With r²SCAN+rVV10, we obtain for trigonal Br4 I3 Nb3 Se1 (space group #156) a conduction-band density-of-states effective mass of 4.1 m0, a conduction band effective density of states Nc at 300 K of 2.1e+20 cm^-3, an energy of the next conduction band above the lowest one of 0.75 eV, a hole effective mass mp* of 7.4 m0, a hole DOS effective mass of 17 m0 and a 300 K effective density of valence-band states NV of 1.8e+21 cm^-3.
Calculations on monoclinic K1 O12 P4 Sm1 (space group #15) with DFT-r2SCAN yield a conduction-band density-of-states effective mass of 0.52 m0, a conduction band effective density of states Nc at 300 K of 9.5e+18 cm^-3, an energy of the next conduction band above the lowest one of 0.37 eV, a hole effective mass mp* of 7.2 m0, a hole DOS effective mass of 8.7 m0 and a 300 K effective density of valence-band states NV of 6.5e+20 cm^-3.
Calculations on orthorhombic Ag4 Br3 Cl1 (space group #59) with r²SCAN+rVV10 yield a conduction-band density-of-states effective mass of 0.26 m0, a conduction band effective density of states Nc at 300 K of 3.2e+18 cm^-3, an energy of the next conduction band above the lowest one of 1.29 eV, a hole effective mass mp* of 1.0 m0, a hole DOS effective mass of 3.0 m0 and a 300 K effective density of valence-band states NV of 1.3e+20 cm^-3.
With r²SCAN+rVV10, we obtain for monoclinic lithium calcium cerium telluride LiCa₂CeTe₄ (space group #10) a conduction-band density-of-states effective mass of 0.77 m0, a conduction band effective density of states Nc at 300 K of 1.7e+19 cm^-3, a splitting between the lowest CB and the next like-spin CB of 0.27 eV, a hole DOS effective mass of 28 m0, a 300 K effective density of valence-band states NV of 3.6e+21 cm^-3 and a splitting between the top valence band and the next same-spin band of 0.52 eV.
With DFT-r2SCAN, we obtain for Ca2RhH5 (space group I4mm) a conduction-band density-of-states effective mass of 1.2 m0, a conduction band effective density of states Nc at 300 K of 3.4e+19 cm^-3, an energy of the next conduction band above the lowest one of 1.68 eV, a hole effective mass mp* of 1.6 m0, a hole DOS effective mass of 3.8 m0 and a 300 K effective density of valence-band states NV of 1.8e+20 cm^-3.
With r²SCAN+U, we obtain for trigonal zinc cobalt manganese fluoride ZnCoMnF₆ (space group #163) a conduction-band density-of-states effective mass of 0.34 m0, a conduction band effective density of states Nc at 300 K of 5e+18 cm^-3, a splitting between the lowest CB and the next like-spin CB of 0.19 eV, an energy separation to the opposite-spin conduction band minimum of 0.32 eV, a hole effective mass mp* of 4.1 m0 and a hole DOS effective mass of 4.2 m0.
With r²SCAN+U+rVV10, we obtain for triclinic Mn(H₂PO₄)₂·4H₂O (space group #2) a conduction-band density-of-states effective mass of 0.50 m0, a conduction band effective density of states Nc at 300 K of 8.9e+18 cm^-3, a splitting between the lowest CB and the next like-spin CB of 1.24 eV, a hole DOS effective mass of 25 m0, a 300 K effective density of valence-band states NV of 3.1e+21 cm^-3 and a splitting between the top valence band and the next same-spin band of 0.13 eV.
With DFT-r2SCAN, we obtain for orthorhombic radium copper oxide RaCu₃O₄ (space group #65) a conduction-band density-of-states effective mass of 7.8 m0, a conduction band effective density of states Nc at 300 K of 5.5e+20 cm^-3, a splitting between the lowest CB and the next like-spin CB of 0.05 eV, a hole effective mass mp* of 0.87 m0, a hole DOS effective mass of 3.3 m0 and a 300 K effective density of valence-band states NV of 1.5e+20 cm^-3.
Calculations on SrGeSeO6 (space group P-31c) with DFT-r2SCAN yield a conduction-band density-of-states effective mass of 0.61 m0, a conduction band effective density of states Nc at 300 K of 1.2e+19 cm^-3, an energy of the next conduction band above the lowest one of 0.38 eV, a hole effective mass mp* of 8.8 m0, a hole DOS effective mass of 18 m0 and a 300 K effective density of valence-band states NV of 1.9e+21 cm^-3.
Calculations on tetragonal rubidium mercury tin telluride Rb₂HgSnTe₄ (space group #121) with r²SCAN+rVV10 yield a conduction-band density-of-states effective mass of 0.28 m0, a conduction band effective density of states Nc at 300 K of 3.8e+18 cm^-3, an energy of the next conduction band above the lowest one of 2.07 eV, a hole effective mass mp* of 0.96 m0, a hole DOS effective mass of 2.6 m0 and a 300 K effective density of valence-band states NV of 1.1e+20 cm^-3.
With r²SCAN+rVV10, we obtain for triclinic C₁₇H₁₈O (space group #2) a conduction-band density-of-states effective mass of 7.2 m0, a conduction band effective density of states Nc at 300 K of 4.9e+20 cm^-3, an energy of the next conduction band above the lowest one of 0.00 eV, a hole effective mass mp* of 14 m0, a hole DOS effective mass of 7.6 m0 and a 300 K effective density of valence-band states NV of 5.3e+20 cm^-3.
Calculations on triclinic Ge1 K2 Se3 (space group #2) with r²SCAN+rVV10 yield a conduction-band density-of-states effective mass of 2.1 m0, a conduction band effective density of states Nc at 300 K of 7.6e+19 cm^-3, an energy of the next conduction band above the lowest one of 0.56 eV, a hole effective mass mp* of 2.6 m0, a hole DOS effective mass of 5.7 m0 and a 300 K effective density of valence-band states NV of 3.4e+20 cm^-3.